DFT results

YbFe4P12 in Im-3 by r2SCAN meta-GGA -> interband imaginary permittivity ε″ at 3 eV 16, interband imaginary permittivity ε″ at 5 eV 20